{"compound": "HHgOF", "space_group": "Pnma", "method": "AM05", "unit-cell volume [Å³]": 208.8, "number of atoms in the cell": 16}
{"compound": "SrCd2SbAs", "space_group": "P21/m", "method": "r2SCAN+rVV10", "unit-cell volume [Å³]": 277.5, "number of formula units Z": 2, "volume per atom [Å³]": 27.75}
{"compound": "Li₄GeTcO₆", "space_group": "C2", "method": "DFT-r2SCAN", "unit-cell volume [Å³]": 212.9, "number of atoms in the cell": 24}
{"compound": "Pd₃Fe₅Mn₂", "space_group": "P2/m", "method": "TM", "remark": "doubtful", "unit-cell volume [Å³]": 124.9, "number of formula units Z": 1}
{"compound": "Ir₃Nb", "space_group": "Pm3̄m", "method": "DFT-r2SCAN", "unit-cell volume (4 atoms) [Å³]": 59.50, "volume per atom [Å³]": 14.88}
{"compound": "CuNbTi", "space_group": "P4/nmm", "method": "DFT-r2SCAN", "unit-cell volume [Å³]": 92.64, "number of atoms in the cell": 6}
{"compound": "Sn₅GeSe₆", "space_group": "C2/m", "method": "DFT-r2SCAN", "unit-cell volume (24 atoms) [Å³]": 634.8}
{"compound": "Ir₅Hf₃B₂", "space_group": "P4/mbm", "method": "DFT-r2SCAN", "unit-cell volume (20 atoms) [Å³]": 288.0}
{"compound": "Pt2GeSi", "space_group": "Pmma", "method": "PET-OMat-S (machine-learned potential)", "unit-cell volume (8 atoms) [Å³]": 126.0}
{"compound": "Rb₄H₂O₂BrCl", "space_group": "Pm", "method": "PBEsol+D3(BJ)", "unit-cell volume [Å³]": 230.8, "number of formula units Z": 1}
{"compound": "silver carbonate", "space_group": "P2₁/m", "method": "DFT-r2SCAN", "unit-cell volume (Z = 2) [Å³]": 150.1}
{"compound": "AlInCu₂TeS₃", "space_group": "P1", "method": "DFT-r2SCAN", "unit-cell volume [Å³]": 173.8, "number of formula units Z": 1}